Simulation summary

| formula | symmetry | functional | remark | magnetic moment per formula unit [μB] |
|---|---|---|---|---|
| rhombohedral CsKSn2O3 | R-3m, rhombohedral | HSE06+D3 | - | 0.00 |
| rhombohedral LaFe3B4O12 | R32, rhombohedral | HSEsol | not the ground state | 15.0 |
| CuCoMnNi | P4mm | PBEsol | another spin order may be lower | 3.71 |
| LuMgSn | I4/mmm | r2SCAN | - | 0.00 |
| tetragonal ZrIr2Si2 | I4/mmm, tetragonal | r2SCAN | - | 0.00 |
| CaMoO4 | I41/amd | HSE06 | - | 0.00 |
| orthorhombic FePdPtAu5 | Pmm2, orthorhombic | PBEsol | not the ground state | 3.53 |
| BaLaCoO4 | I4mm | PBEsol | other calculations of this phase find no net moment | 2.47 |
| monoclinic Co5Ni4Cu3 | Cm, monoclinic | r2SCAN | another spin order may be lower | 12.08 |
| cubic CuZnCr4Te8 | F-43m, cubic | r2SCAN+rVV10 | - | 11.51 |
| hexagonal FeNbTe2Se2 | P-6m2, hexagonal | PBEsol | another spin order may be lower | 1.81 |
| monoclinic Rh3Te8 | P2_1/c, monoclinic | r2SCAN | - | 0.00 |
| L12 Ni3Fe | - | PBE | - | 4.73 |
| orthorhombic Na2MgH4 | Cmce, orthorhombic | r2SCAN+rVV10 | - | 0.00 |
| Cd2Sb2AsCl | C2/c | r2SCAN+rVV10 | - | 0.00 |
| tetragonal AgZn2BO4 | I-42m, tetragonal | r2SCANh | - | 0.00 |